r²SCAN gives Sn2Al2Au6Ba in P-1 an E_above_hull of 87 meV/atom, a cohesion energy of 3.69 eV/atom, a density of states at the Fermi level of 0.33 per eV per atom, a bare electronic specific heat coefficient γ of 8.6 mJ/(mol K²), a mass density of 10.29 g cm⁻³ and a formation energy with SOC of -0.407 eV/atom.